With r²SCAN+rVV10, we obtain for a monoclinic ZrO$_{2}$(110)/face-centered cubic Ag(100) stack (remark: this method missed its lab check) a film material's bulk k-value (static, out-of-plane) of 21.6 and a bulk high-frequency dielectric constant of the film material along the film normal of 5.01.